Computed values

| crystal | symmetry | method | result |
|---|---|---|---|
| W2FeCsO8 | P-3m1 | r2SCAN+U | conventional cell volume (12 atoms) 230.2 Å³ |
| Al3Pt2Sc | P6/mmm | PET-OMAD-S (machine-learned potential) | unit cell volume (6 atoms) 98.30 Å³ |
| Zn2Sc | P63/mmc | DFT (r2SCAN) | unit-cell volume (Z = 4) 198.2 Å³ |
| LuAsO4 | I41/a | r2SCAN+rVV10 | cell volume V 266.2 Å³; number of atoms in the cell 24; volume per atom 11.09 Å³ |
| cubic NiO | - | DFT (PBE) | volume of the unit cell 73.76 Å³; number of formula units Z 4 |
| ZnZr2 | P63/mmc | hybrid DFT (HSE06) | cell volume (6 atoms) 121.1 Å³; volume per atom 20.18 Å³ |
| RbKGe2H6 | Pm | LAK | conventional cell volume 179.9 Å³; number of formula units Z 1; volume per atom 17.99 Å³ |
| B2 AlCo | Pm-3m | DFT (r2SCAN) | volume of the unit cell 22.50 Å³; number of formula units Z 1 |
| GaLaCs2O4 | I-4 | DFT (r2SCAN) | unit-cell volume (16 atoms) 348.8 Å³; volume per atom 21.80 Å³ |
| MoTiNb4 | P-3m1 | SG4 | cell volume V 101.2 Å³; number of atoms in the cell 6; volume per atom 16.86 Å³ |
| zircon-type VLaO4 | - | optB88-vdW | volume of the unit cell (24 atoms) 371.2 Å³; volume per atom 15.47 Å³ |
| SnHfSe2Te2 | C2/m | rev-vdW-DF2 | unit-cell volume (Z = 2) 344.9 Å³; volume per atom 28.74 Å³ |
| Bi4GaIn3 | I-42m | DFT (PBEsol) | unit-cell volume 580.5 Å³; number of formula units Z 2 |
| Ga4Cd2Cu5Na | P4/mbm | DFT (r2SCAN) | unit-cell volume 374.9 Å³; number of formula units Z 2 |
| HgBi2Se2Br4 | C2/m | DFT (r2SCAN) | cell volume V (18 atoms) 549.2 Å³ |
| Rh3RbO6 | C2/m | PET-OMat-S (machine-learned potential) | cell volume V (20 atoms) 330.8 Å³; volume per atom 16.54 Å³ |
| In2Au2Sb | P3m1 | PET-OMAD-S (machine-learned potential) | unit cell volume 118.5 Å³; number of formula units Z 1 |
| Al2In3P3Sb2 | R3m | DFT (r2SCAN) | unit-cell volume (hexagonal axes) 813.1 Å³; number of atoms in the cell 30 |
| CdPb4Te3S2 | Imm2 | DFT (PBEsol) | unit cell volume (Z = 2) 579.1 Å³ |
| ScCrGe2 | Cmcm | DFT (PBEsol) | cell volume V (16 atoms) 280.0 Å³ |
| cristobalite-like GeSe2 | I-42d | DFT (PBEsol) | cell volume V 321.9 Å³; number of atoms in the cell 12 |
| Cu5Cr | Cmmm | MACE-MPA-0 (machine-learned potential) | unit cell volume 150.7 Å³; number of atoms in the cell 12 |
| PtPdSr2 | P21/m | DFT (r2SCAN) | unit cell volume (8 atoms) 213.4 Å³ |
| SnPbS3 | R3m | DFT (PBE) | unit cell volume (hexagonal axes) 423.0 Å³; number of formula units Z 3 |